Calculated properties

[SG4] SnPt3Te8 [P-3m1]: calculated band-gap energy = 0.0 eV
[r2SCAN+rVV10 with HSE06 band edges] monolayer MoSi2N4 stacked on monolayer BiITe: barrier height for electrons going from BiITe to MoSi2N4 = 1.00 eV